Computed values

Crystal  Symmetry  Method  Quantum efficiency at a wavelength of 405 nm [%]
hexagonal SZn  P6₃mc  a photodiode's simulation (drift-diffusion, with HSE06's gap and AMSET on r2SCAN's bands)  0.00